monoclinic RnF₄ (space group P2₁/c, no. 14)
functional: r²SCAN+rVV10 shifted to the HSE06 gap
refractive index n (λ → ∞): 1.78
high-frequency dielectric constant ε_∞: 3.16
refractive index at a wavelength of 589 nm: 1.81
static electronic birefringence: 0.313
birefringence (λ = 589 nm): 0.337
reciprocal dispersive power: 30

rhombohedral KAg₂RhF₆ (space group R3̄, no. 148)
functional: r²SCAN shifted to the HSE06 gap
refractive index n (λ → ∞): 1.65
high-frequency dielectric constant ε_∞: 2.71
refractive index at a wavelength of 589 nm: 1.67
static electronic birefringence: 0.013
birefringence (λ = 589 nm): 0.016
reciprocal dispersive power: 38

SrCa2I6 (space group C2/m)
functional: r²SCAN+rVV10 shifted to the HSE06 gap
refractive index n (λ → ∞): 1.91
high-frequency dielectric constant ε_∞: 3.63
refractive index at a wavelength of 589 nm: 1.96
static electronic birefringence: 0.018
birefringence (λ = 589 nm): 0.020
reciprocal dispersive power: 25

triclinic CoFeF₆ (space group P1̄, no. 2)
functional: r²SCAN+U shifted to the HSE06 gap
refractive index n (λ → ∞): 1.64
high-frequency dielectric constant ε_∞: 2.68
refractive index at a wavelength of 589 nm: 1.67
static electronic birefringence: 0.035
birefringence (λ = 589 nm): 0.042
reciprocal dispersive power: 23

rhombohedral ordered BaZr₀.₂₅Ti₀.₇₅O₃ (space group R3̄m, no. 166)
functional: r²SCAN shifted to the HSE06 gap
refractive index n (λ → ∞): 2.11
high-frequency dielectric constant ε_∞: 4.45
refractive index at a wavelength of 589 nm: 2.17
static electronic birefringence: 0.030
birefringence (λ = 589 nm): 0.034
reciprocal dispersive power: 26

orthorhombic Eu₃RuO₇ (space group Cmcm, no. 63)
functional: r²SCAN shifted to the HSE06 gap
refractive index n (λ → ∞): 2.44
high-frequency dielectric constant ε_∞: 5.93
refractive index at a wavelength of 589 nm: 2.71
static electronic birefringence: 0.076
birefringence (λ = 589 nm): 0.141
energy at which direct absorption first reaches 1 per micrometre: 2.41 eV

triclinic C₁₂H₁₆F₄O₄ (space group P1̄, no. 2)
functional: r²SCAN+rVV10 shifted to the HSE06 gap
refractive index n (λ → ∞): 1.56
high-frequency dielectric constant ε_∞: 2.43
refractive index at a wavelength of 589 nm: 1.57
static electronic birefringence: 0.091
birefringence (λ = 589 nm): 0.096
reciprocal dispersive power: 75

HBr phase III (space group Cmc21)
functional: r²SCAN+rVV10 shifted to the HSE06 gap
refractive index n (λ → ∞): 1.71
high-frequency dielectric constant ε_∞: 2.93
refractive index at a wavelength of 589 nm: 1.74
static electronic birefringence: 0.204
birefringence (λ = 589 nm): 0.220
reciprocal dispersive power: 37

monoclinic AuGeP (space group C2, no. 5)
functional: r²SCAN shifted to the HSE06 gap
refractive index n (λ → ∞): 4.33
high-frequency dielectric constant ε_∞: 18.7
refractive index at a wavelength of 589 nm: 5.11
static electronic birefringence: 1.048
birefringence (λ = 589 nm): 1.084
energy at which direct absorption first reaches 1 per micrometre: 1.15 eV

monoclinic LaInS₃ (space group P2₁/m, no. 11)
functional: r²SCAN+rVV10 shifted to the HSE06 gap
refractive index n (λ → ∞): 2.45
high-frequency dielectric constant ε_∞: 5.98
refractive index at a wavelength of 589 nm: 2.61
static electronic birefringence: 0.170
birefringence (λ = 589 nm): 0.191
reciprocal dispersive power: 11

chalcopyrite-type LiPN₂
functional: r²SCAN shifted to the HSE06 gap
refractive index n (λ → ∞): 1.97
high-frequency dielectric constant ε_∞: 3.87
refractive index at a wavelength of 589 nm: 2.00
static electronic birefringence: 0.015
birefringence (λ = 589 nm): 0.018
reciprocal dispersive power: 50

triclinic C₁₄H₁₉N₃O₃ (space group P1̄, no. 2)
functional: r²SCAN+rVV10 shifted to the HSE06 gap
refractive index n (λ → ∞): 1.66
high-frequency dielectric constant ε_∞: 2.75
refractive index at a wavelength of 589 nm: 1.69
static electronic birefringence: 0.175
birefringence (λ = 589 nm): 0.198
reciprocal dispersive power: 34

orthorhombic NaPbIF₂ (space group Cmcm, no. 63)
functional: r²SCAN shifted to the HSE06 gap + SOC
refractive index n (λ → ∞): 2.03
high-frequency dielectric constant ε_∞: 4.14
refractive index at a wavelength of 589 nm: 2.13
static electronic birefringence: 0.113
birefringence (λ = 589 nm): 0.151
reciprocal dispersive power: 14

monoclinic CaBiCoO₅ (space group P2₁/c, no. 14)
functional: r²SCAN+U shifted to the HSE06 gap
refractive index n (λ → ∞): 2.06
high-frequency dielectric constant ε_∞: 4.26
refractive index at a wavelength of 589 nm: 2.20
static electronic birefringence: 0.203
birefringence (λ = 589 nm): 0.268
energy at which direct absorption first reaches 1 per micrometre: 2.81 eV

BaP4Te2 (space group Pnma)
functional: r²SCAN+rVV10 shifted to the HSE06 gap
refractive index n (λ → ∞): 3.15
high-frequency dielectric constant ε_∞: 9.91
refractive index at a wavelength of 589 nm: 4.11
static electronic birefringence: 0.485
birefringence (λ = 589 nm): 1.136
energy at which direct absorption first reaches 1 per micrometre: 1.97 eV

C5H4N2O3S2 (space group P-1)
functional: r²SCAN+rVV10 shifted to the HSE06 gap
refractive index n (λ → ∞): 1.96
high-frequency dielectric constant ε_∞: 3.84
refractive index at a wavelength of 589 nm: 2.04
static electronic birefringence: 0.571
birefringence (λ = 589 nm): 0.680
reciprocal dispersive power: 14